Simulation summary

C12H32CaO19 (space group C2) | r2SCAN+rVV10 | formation energy -0.85 eV/atom
ordered Y2Hf0.5Zr0.5Zn3 (space group C2/m) | BEEF-vdW | average volume per atom 21.4 A^3/atom
CaCu3Mn3RuO12 (space group R-3) | r2SCAN+U | average volume per atom 9.7 A^3/atom
BaB2Se4 (space group Cccm) | r2SCAN+rVV10 | per-atom electron population of the occupied Ba(5p) states 6.0 | mean energy of the filled barium 5p states measured from the valence band edge -12.54 eV | per-atom electron population of the occupied B(2p) states 2.3 | per-atom electron population of the occupied Se(4p) states 4.5 | mean energy of the filled selenium 4p states measured from the valence band edge -2.49 eV